First-principles data

- La3YSe6 (space group Pnnm): r²SCAN+rVV10 hole effective mass along the b axis 0.29 m₀, hole effective mass along the c axis 0.98 m₀, a-axis hole effective mass 1.0 m₀
- Cu₃SbS₂Te₂ (space group Cmm2), at the lattice parameters of Cu₃VS₂Te₂: r²SCAN+SOC electronic DOS in a window of about ±0.2 eV centered on the Fermi energy 0.174 states/eV per atom
- MoP2 (space group Cmc21), +2% biaxial strain in the (100) plane: PET-MAD-S 1.6 (machine-learned potential) (remark: without LO-TO splitting) maximum zone-center phonon frequency (no LO-TO splitting) 467 1/cm
- KNdS2 (space group R-3m), self-trapped hole: r²SCAN+rVV10 trapping energy E_trap 0.02 eV, energy level above the valence band maximum 0.40 eV, structural distortion energy ΔE_dist 0.38 eV
- BaAu2P4 (space group Fddd): DFT-r2SCAN electron density-of-states effective mass 1.0 m₀, NC (300 K) 2.6e+19 cm^-3, energy distance from the lowest conduction band to the next 0.28 eV, valence-band hole effective mass 0.26 m₀, valence-band density-of-states effective mass 1.7 m₀, effective DOS Nv (T = 300 K) 5.6e+19 cm^-3
- K2MnBr5 (space group I4mm): DFT-HSE06 calculated bandgap energy 1.2 eV
- pyrochlore Tl₂Ge₂O₇: DFT-HSE06 (remark: or more) minimum vertical separation between the two lowest conduction bands near the CBM (HSE06) 3 eV
- YGeSiH₄BrF₂ (space group P2/m): r²SCAN with independent particles and HSE06's gap, at 589 nm refractive-index anisotropy Δn at 589 nm (when below the direct energy gap) 0.370, refractive index at 589 nm (for photon energies below the direct gap) 1.91
- lonsdaleite silicon, uniaxial [0001] strain of +1%: WC softest optical mode frequency at q = 0 (negative if unstable) 97.20 1/cm
- zincblende magnesium telluride: r²SCAN with the gap of HSE06, with independent particles Im(ñ) of the film at 193 nm 1.91, index of refraction of the film at 193 nm 2.21
- Sb–Se–S glass (15 at.% Sb, 51 at.% Se and 34 at.% S): r²SCAN+rVV10 (remark: a learned potential made the glass; this method failed its lab check; its conductivities tend to be low) AF thermal conductivity at 600 K 0.144 W/m·K
- Rb2PbUO6 (space group Fm-3m): DFT-r2SCAN energy above the hull (EAH) 5 meV per atom, cohesive energy 4.96 eV atom⁻¹, theoretical density 7.55 g/cc, formation energy with SOC -2.272 eV atom⁻¹
- Mg₄AgZn₂ (space group R-3m): DFT-r2SCAN Mg–Zn nearest-neighbor distance 2.76 Å, Mg–Ag nearest-neighbor distance 2.84 Å
- Y₃Sc₂Sb₃ (space group P6₃/mcm): r²SCAN+rVV10 ρλ figure of merit along the worst transport axis 38.2 ×10⁻¹⁶ Ω m², transport spin polarization Pt 29 %
- Zr₂Pt₂GaBi (space group I-42d): DFT-r2SCAN slope of Eg versus pressure 11.5 meV/GPa, calculated dE_g/d ln V -1.56 eV, calculated change in the smallest direct energy gap per unit volumetric strain -1.56 eV, bulk modulus under hydrostatic loading 136 GPa
- perovskite YGaO₃, Y on the Ga site (Y_Ga): r²SCAN with HSE06 band edges photoluminescence linewidth at 300 K for recombination of a conduction-band electron with the defect in charge state +1 0.72 eV
- Hg₂InBi₅ (space group Cm): r²SCAN+rVV10 average volume per atom 30 A^3/atom
- ZrC(100)/NiTe₂(0001) interface: r²SCAN+rVV10 work of separation 0.870 J m-2, minimum atom–atom distance between film and substrate 2.26 Å, contact potential -0.516 eV
- TlAgHg₂Cl₈ (space group P-1): r²SCAN+rVV10 principal component of the electric field gradient at the thallium site 35.6 ×10²¹ V/m², EFG asymmetry parameter η at the Tl site 0.17, principal component of the electric field gradient at the silver site -4.40 ×10²¹ V/m², EFG asymmetry parameter η at the Ag site 0.87
- ordered MgTe₀.₈S₀.₂ (space group I-4m2): r²SCAN+rVV10 vibrational free energy at 50 K 31 meV per atom, vibrational free energy at 100 K 26 meV per atom, vibrational free energy at 298 K -28 meV per atom, vibrational free energy at 600 K -169 meV per atom, vibrational free energy at 1000 K -415 meV per atom
- Mg₃RhPt₂In₃ (space group P-62m): DFT-r2SCAN Rh–In nearest-neighbor distance 2.68 Å, Pt–In nearest-neighbor distance 2.74 Å, Mg–Pt nearest-neighbor distance 2.88 Å
- Nd₂TeS₂ (space group P-3m1): GW (G0W0 from r²SCAN) (remark: 4f levels left out) calculated bandgap energy 2.9 eV
- ScGaIn₂S₆ (space group Pm): DFT-PBEsol (remark: doubtful) lattice constant c 10.38 Å
- BaMgS2 (space group Pmmn): HSEsol calculated Eg^dir 3.128 eV
- LuOI (space group P4/nmm), electrons: HSE06 with spin–orbit coupling largest ratio of power factor to scattering time at 300 K 14 ×10¹⁰ W/(m K² s), largest ratio of power factor to scattering time at 600 K 30 ×10¹⁰ W/(m K² s), largest ratio of power factor to scattering time at 900 K 49 ×10¹⁰ W/(m K² s)
- Li3Tl2Br5 (space group C2/m), +0.5% biaxial strain in the (001) plane: DFT-r2SCAN (remark: without LO-TO splitting) maximum zone-center phonon frequency (no LO-TO splitting) 342 1/cm
- HfPdAgAl (space group F-43m): r²SCAN+rVV10 electronic DOS in a window of about ±0.2 eV centered on the Fermi energy 0.362 states/eV per atom, Fermi-surface average of vF 5.523 10⁵ m/s
- ordered Sn₀.₁₂₅Si₀.₈₇₅ (space group P3m1), under uniaxial strain of -2.4% in the [1-100] direction, other dimensions fixed: DFT-PBEsol electronic DOS in a window of about ±0.2 eV centered on the Fermi energy 0.111 states/eV per atom, E_strained − E_unstrained 5.314 meV per atom, uniaxial tensile stress (negative in compression) -3.443 GPa
- Zr₃Te₄ (space group P6₃/m): r²SCAN+rVV10 L* (CIELAB colour) 64, colour parameter a* 3, CIELAB b* 4, CIELAB chroma 5
- UNi4P2 (space group P42/mnm): DFT-r2SCAN highest spin moment in any atom-centred sphere 1.80 Bohr magnetons, avg. spin splitting (VBM − 1 eV to VBM) 0.033 eV, mean spin splitting ⟨ΔEs⟩ of the empty bands (lowest 1 eV) 0.040 eV, highest degree of spin polarisation of an electric current 23 %, min E(other magnetic orders) − min E(altermagnetic orders) 12 meV per magnetic atom
- ZrB (space group R-3m): DFT-r2SCAN maximum phonon energy 94 meV
- Nb2PdIn (space group Pmma): DFT-r2SCAN principal component of the electric field gradient at the palladium site 4.02 ×10²¹ V/m², EFG asymmetry parameter η at the Pd site 0.32, modulus of the palladium nuclear quadrupole coupling e²Qq/h 64.2 MHz, Pd NQR frequency ν_NQR (highest line) 18.9 MHz, principal component of the electric field gradient at the indium site -4.32 ×10²¹ V/m², EFG asymmetry parameter η at the In site 0.96